tetragonal scandium nitride in P4₂/mnm, No. 136 | PET-OMat-S (machine-learned potential) | cell volume: 120.2 Å³ | number of atoms in the cell: 8
diamond-cubic Ge in Fd-3m | GGA-PBEsol | cell volume (8 atoms): 182.4 Å³
L10 AuCu in P4/mmm, No. 123 | PW91 (remark: doubtful: it relaxed to a cell whose proportions differ from the given one's by over 8%) | cell volume: 30.38 Å³ | number of atoms in the cell: 2
BeGeSb2 in I-42d | r²SCAN+rVV10 | cell volume: 402.4 Å³ | number of formula units Z: 4
post-perovskite calcium stannate | rigid-ion Morse (force field) | cell volume (20 atoms): 243.2 Å³ | volume per atom: 12.16 Å³
SrMo2Si2C in P4/mmm | r²SCAN | cell volume: 99.30 Å³ | number of formula units Z: 1
hexagonal strontium stannate in P6₃mc, No. 186 | GGA-PBE | cell volume: 176.7 Å³ | number of formula units Z: 2
tetragonal MnTaMoIr in P4₂/mmc, No. 131 | GGA-PBEsol | cell volume (8 atoms): 118.6 Å³ | volume per atom: 14.82 Å³
tetragonal HoAu₂ in I4/mmm, No. 139 | vdW-DF2 | cell volume (6 atoms): 139.1 Å³
orthorhombic Mg₂Gd₃Cd in Cmmm, No. 65 | PET-OMat-S (machine-learned potential) | cell volume: 333.1 Å³ | number of formula units Z: 2 | volume per atom: 27.76 Å³
Ti3ReS8 in P-6m2 | PBE+D3(BJ) | cell volume (12 atoms): 215.4 Å³
monoclinic (NH₄)₂S₅ in P2₁/c, No. 14 | r²SCAN+rVV10 | cell volume (Z = 4): 765.6 Å³